DFT results

LiNiPO4 (Cmcm) / HSE06 / MFP below which phonons contribute 50% of κ_lat at room temperature (HSE06, BTE) 25.6 nm / four-phonon scattering fraction for heat-carrying phonons at room temperature (BTE, HSE06) 6.6 %